Within HSE, orthorhombic EuN₃Np (No. 74) is found to have a computed band gap of 0.47 eV.
Within PBEsol+D3(BJ), hexagonal CdKP (No. 194) is found to have a computed band gap of 0.52 eV.